First-principles data

## rhombohedral MoSeTe [R3m]
PBE+D3(BJ) results
volume of the conventional unit cell (hexagonal axes, Z = 3): 196.0 Å³

## orthorhombic Bi2O2S [Pnnm]
mBEEF results
volume of the conventional unit cell: 188.4 Å³
number of formula units Z: 2

## rhombohedral Ir3Pt [R-3m]
PET-MAD-S 1.6 (machine-learned potential) results
volume of the conventional unit cell (hexagonal axes): 174.4 Å³
number of formula units Z: 3
volume per atom: 14.53 Å³

## orthorhombic BiNbO4 [Pnna]
revPBE+D3 results
volume of the conventional unit cell: 335.0 Å³
number of formula units Z: 4

## cubic SrNbSe3 [Pm-3m]
HSE results
volume of the conventional unit cell (5 atoms): 129.3 Å³

## tetragonal KCu4Bi3 [P4/mmm]
GGA-PBEsol results
volume of the conventional unit cell (Z = 1): 178.4 Å³

## trigonal LiCoNi [P-3m1]
r²SCAN results
volume of the conventional unit cell: 69.42 Å³
number of atoms in the cell: 6
volume per atom: 11.57 Å³

## orthorhombic Pb2In2O5 [Ima2]
GGA-PBEsol results
volume of the conventional unit cell: 577.9 Å³
number of atoms in the cell: 36
volume per atom: 16.05 Å³

## orthorhombic GeSi3 [Pmmn]
LDA results
volume of the conventional unit cell (8 atoms): 162.6 Å³

## trigonal BaCu2GeS4 [P3121]
vdW-DF-cx results
volume of the conventional unit cell: 509.0 Å³
number of atoms in the cell: 24

## monoclinic W2TiRuO8 [Cm]
r²SCAN results
volume of the conventional unit cell: 273.3 Å³
number of formula units Z: 2

## Y6GaAlN8 [C2/m]
r²SCAN results
volume of the conventional unit cell: 421.7 Å³
number of formula units Z: 2

## tetragonal NaSbTe2 [P4mm]
HSE results
volume of the conventional unit cell: 128.7 Å³
number of formula units Z: 1

## Heusler NbCo2Al [Fm-3m]
PET-OMat-S (machine-learned potential) results
volume of the conventional unit cell: 212.7 Å³
number of formula units Z: 4
volume per atom: 13.29 Å³

## orthorhombic SnSi3 [Pmmn]
r²SCAN results
volume of the conventional unit cell (8 atoms): 187.4 Å³

## monoclinic GaSc2InN4 [P2/m]
MACE-MPA-0 (machine-learned potential) results
volume of the conventional unit cell: 90.97 Å³
number of formula units Z: 1
volume per atom: 11.37 Å³